First-principles data

When SnGeSi [No. 164] is calculated with HISS, the conventional cell volume (6 atoms) is 150.9 Å³. We ran r²SCAN on zincblende magnesium selenide and found that its cell volume V is 209.5 Å³ and its number of formula units Z is 4. We ran rVV10 on C5H5NSe3 [No. 2] and found that its unit cell volume is 374.6 Å³ and its number of atoms in the cell is 28. When disodium oxide (Na2O) [No. 224] is calculated with PBE, the volume of the conventional unit cell is 131.0 Å³ and the number of formula units Z is 2. When Cs2AgH3 [No. 14] is calculated with r²SCAN, the unit cell volume (Z = 8) is 1292 Å³ and the volume per atom is 26.91 Å³. When hexagonal close-packed nickel is calculated with PBE, the unit cell volume (2 atoms) is 21.84 Å³. We ran LDA on ZrHfSe2Te2 [No. 10] and found that its cell volume V is 154.2 Å³ and its number of atoms in the cell is 6. When Sn3N2P2 [No. 11] is calculated with PBEsol, the cell volume V (14 atoms) is 298.9 Å³. We ran PBE on RuGa2 [No. 70] and found that its unit cell volume (Z = 8) is 346.6 Å³. When Sr2NiH5 [No. 107] is calculated with r²SCAN, the unit-cell volume (Z = 2) is 205.6 Å³ and the volume per atom is 12.85 Å³. When LaNdCu2O2Te2 [No. 99] is calculated with r²SCAN, the conventional cell volume (Z = 1) is 161.3 Å³. We ran r²SCAN on MoPd3 [No. 166] and found that its volume of the conventional unit cell (hexagonal axes, 12 atoms) is 180.0 Å³. We ran BLYP on TiSiO4 [Cmmm] and found that its unit-cell volume (12 atoms) is 116.0 Å³. We ran PBEsol on cadmium germanium phosphide (CdGeP2) [No. 115] and found that its volume of the conventional unit cell (4 atoms) is 88.86 Å³. When YSnTe [No. 129] is calculated with r²SCAN, the cell volume (6 atoms) is 170.0 Å³. We ran PBEsol on Zn3S2Te [No. 156] and found that its unit cell volume is 131.6 Å³, its number of formula units Z is 1 and its volume per atom is 21.94 Å³. We ran LDA on In8N5As3 [No. 6] and found that its volume of the conventional unit cell is 304.8 Å³ and its number of formula units Z is 1. We ran PBE0 on K2LiInF6 [No. 164] and found that its volume of the conventional unit cell (10 atoms) is 160.6 Å³. When MnZr3O [No. 63] is calculated with PET-MAD-S 1.6 (machine-learned potential), the cell volume (20 atoms) is 322.4 Å³. When NbRhBi [No. 216] is calculated with PBEsol, the unit cell volume (12 atoms) is 245.7 Å³ and the volume per atom is 20.48 Å³. When AgIn2Ga3S4Se4 [P2] is calculated with HSE06, the volume of the unit cell is 354.6 Å³ and the number of formula units Z is 1. We ran HSE06+D3 on Pb2Ti3O8 [No. 12] and found that its unit cell volume (26 atoms) is 347.6 Å³ and its volume per atom is 13.37 Å³. We ran r2SCAN+rVV10 on Ba2Sb4SiS10 [No. 135] and found that its cell volume (68 atoms) is 1740 Å³. When BaLaIr2Ge2 [P4mm] is calculated with r²SCAN, the unit cell volume (Z = 1) is 145.2 Å³. We ran PBEsol on ZrCoGa5 [No. 123] and found that its volume of the unit cell is 109.4 Å³ and its number of atoms in the cell is 7. We ran r2SCAN+rVV10 on TiMoSe2Te2 [No. 156] and found that its unit cell volume is 144.4 Å³, its number of formula units Z is 1 and its volume per atom is 24.07 Å³. When KGdTe4 [No. 125] is calculated with r²SCAN, the volume of the conventional unit cell (12 atoms) is 417.7 Å³. When ferroelectric LiTaO3 [R3c] is calculated with PBEsol, the volume of the unit cell (hexagonal axes) is 315.8 Å³ and the number of atoms in the cell is 30. When Cs2SbF5 [No. 63] is calculated with PBEsol, the cell volume V (Z = 4) is 680.4 Å³. When Li4CeP2 [No. 166] is calculated with r²SCAN, the unit cell volume (hexagonal axes) is 351.5 Å³ and the number of formula units Z is 3. When TiMn2Pd3Sb3 [Imm2] is calculated with r2SCAN+rVV10, the cell volume is 355.0 Å³ and the number of atoms in the cell is 18. We ran PET-MAD-S 1.6 (machine-learned potential) on Cs2S3 [Cmc21] and found that its volume of the conventional unit cell (Z = 4) is 696.0 Å³ and its volume per atom is 34.80 Å³.